Computed values

Calculations on hexagonal close-packed Zr with RPBE yield a volume of the conventional unit cell (2 atoms) of 48.04 Å³ and a volume per atom of 24.02 Å³. Calculations on La2AgGa (space group Fm-3m) with r²SCAN+rVV10 yield a unit cell volume of 434.2 Å³ and a number of atoms in the cell of 16. Calculations on CsYSe2 (space group R-3m) with r²SCAN+rVV10 yield a conventional cell volume (hexagonal axes, 12 atoms) of 383.6 Å³. Calculations on YSe2 (space group P4/nmm) with DFT (PBE) yield a volume of the conventional unit cell of 138.5 Å³ and a number of formula units Z of 2. With DFT-LDA, we obtain for orthorhombic-II ZrO2 a cell volume (12 atoms) of 116.4 Å³ and a volume per atom of 9.697 Å³. Calculations on InAl3Sb2P2 (space group P3m1) with DFT-LDA yield a cell volume of 203.3 Å³ and a number of formula units Z of 1. With PET-MAD-S 1.6 (machine-learned potential), we obtain for Au6InSn (space group Cmmm) a volume of the unit cell (Z = 2) of 308.9 Å³. Calculations on ZrTi3Si4 (space group Pmmm) with PET-OMAD-S (machine-learned potential) yield a conventional cell volume (8 atoms) of 119.9 Å³. With DFT (PBEsol), we obtain for K2ScTlI6 (space group R3) a unit cell volume (hexagonal axes, 30 atoms) of 1290 Å³ and a volume per atom of 43.01 Å³. With DFT (PBE), we obtain for La2Ag4LiMg (space group P4/mmm) a volume of the unit cell of 191.9 Å³, a number of atoms in the cell of 8 and a volume per atom of 23.99 Å³. With DFT (PBEsol), we obtain for Ta2WMoN4 (space group P3m1) a unit cell volume of 82.25 Å³ and a number of formula units Z of 1. Calculations on ScW2B6 (space group P6/mmm) with r2SCAN meta-GGA yield a cell volume V (9 atoms) of 80.19 Å³. With r2SCAN meta-GGA, we obtain for WC-type MoP a volume of the unit cell of 28.84 Å³, a number of atoms in the cell of 2 and a volume per atom of 14.42 Å³. Calculations on 3R-MoS2 (space group R3m) with DFT-LDA yield a volume of the unit cell (hexagonal axes, 9 atoms) of 151.2 Å³ and a volume per atom of 16.80 Å³. With DFT (PBEsol), we obtain for Cs3TeF (space group Pm-3m) a volume of the conventional unit cell (Z = 1) of 191.1 Å³. Calculations on IrCu (space group Pmmn) with DFT (PBEsol) yield a volume of the conventional unit cell (4 atoms) of 52.04 Å³ and a volume per atom of 13.01 Å³. With HSE06 hybrid DFT, we obtain for MgCu2Al (space group C2/m) a unit cell volume (8 atoms) of 113.6 Å³. Calculations on CaYAsS (space group R3m) with r²SCAN+rVV10 yield a volume of the conventional unit cell (hexagonal axes) of 287.7 Å³, a number of formula units Z of 3 and a volume per atom of 23.97 Å³. With r2SCAN meta-GGA, we obtain for AgInSe2O8 (space group C2/m) a conventional cell volume of 350.4 Å³ and a number of atoms in the cell of 24. Calculations on La7Pt2Ag2 (space group Imm2) with r2SCAN meta-GGA yield a cell volume of 680.5 Å³, a number of atoms in the cell of 22 and a volume per atom of 30.93 Å³. With r2SCAN meta-GGA, we obtain for Cu4Ag4Ge (space group I4/mmm) a volume of the conventional unit cell of 265.4 Å³ and a number of atoms in the cell of 18. With r2SCAN meta-GGA, we obtain for ScZnInSn (space group Pmmm) a unit cell volume (4 atoms) of 82.76 Å³. Calculations on Si5GeC6 (space group P31m) with PET-OMat-S (machine-learned potential) yield a unit cell volume (12 atoms) of 129.2 Å³. With r2SCAN meta-GGA, we obtain for Ca2Zn3Al5 (space group Ibam) a volume of the conventional unit cell (Z = 4) of 778.0 Å³. With r2SCAN meta-GGA, we obtain for Hf4BN2 (space group R-3m) a cell volume V (hexagonal axes) of 293.2 Å³ and a number of atoms in the cell of 21. Calculations on TaSiAs (space group P4/nmm) with r2SCAN meta-GGA yield a unit cell volume (Z = 2) of 96.48 Å³. Calculations on Mg2AgGaSe4 (space group I-42m) with DFT-LDA yield a cell volume of 397.0 Å³ and a number of formula units Z of 2. Calculations on V6ZnSb (space group Pm-3) with SOGGA11 yield a cell volume (Z = 1) of 121.6 Å³. With DFT-LDA, we obtain for ordered In0.5Al0.5N (space group P-6m2) a unit cell volume of 49.79 Å³ and a number of atoms in the cell of 4. With r2SCAN meta-GGA, we obtain for Cr3CP (space group Cmcm) a unit-cell volume of 225.6 Å³, a number of atoms in the cell of 20 and a volume per atom of 11.28 Å³. With PW91, we obtain for InAlPAs (space group Pmm2) a unit-cell volume of 98.83 Å³ and a number of formula units Z of 1. Calculations on HfRu3 (space group Pm-3m) with LAK yield a unit cell volume of 62.97 Å³ and a number of atoms in the cell of 4.